DFT results

Within r2SCAN+rVV10 with HSE06 band edges, Fm-3m Pt(100) on Pmc21 InGaN2(110) [wurtzite (10-10)], fit 4 (remark: this method failed a lab check: a barrier's change between two metals on one substrate) is found to have an electron barrier height of 0.457 eV and a hole barrier height of 1.14 eV.

Within PET-MAD-S 1.6+D3(BJ) (machine-learned potential), monoclinic TiPt2S2Se4 (Cm) (shear strain of +4.5% between the [100] and [010] directions) is found to have an elastic strain energy of 3.125 meV per atom and a shear stress of 1.439 GPa.

monoclinic Cu2HgSiSeS2Te (Cm) (uniaxial strain ε = +2% along [001]) was studied in HSE06, where its theoretical VBM–CBM gap equals 1.16 eV.

Within PBEsol, rhombohedral CdOsF6 (R-3) is found to have a net magnetization of 0.25 μB/atom.